Within r²SCAN, KGaP2S7 (No. 5) is found to have a K 3p electron count per atom (filled states) of 6.0, a VBM-referenced center of mass of the occupied K 3p partial DOS of -13.08 eV, a Ga 4s electron count per atom (filled states) of 1.0, a VBM-referenced center of mass of the occupied Ga 4s partial DOS of -6.94 eV, a Ga 4p electron count per atom (filled states) of 1.7 and a P 3p electron count per atom (filled states) of 2.8.

Within r²SCAN+rVV10, Cd5GeBr12 (C2/m) is found to have a m_e* of 0.42 m_0.

tellurium pentoxide (No. 4) was studied in r²SCAN, where its elastic stiffness constant C11 equals 190 GPa, its elastic stiffness constant C12 equals 68.0 GPa, its elastic stiffness constant C13 equals 4.5 GPa, its elastic stiffness constant C22 equals 135 GPa, its elastic stiffness constant C23 equals 6.0 GPa and its elastic stiffness constant C33 equals 79.7 GPa.

Within r²SCAN+rVV10, TiMo3S2Se6 (P3m1) is found to have a density of electronic states g(E) within roughly 0.4 eV on either side of the Fermi level of 0.129 states/eV per atom.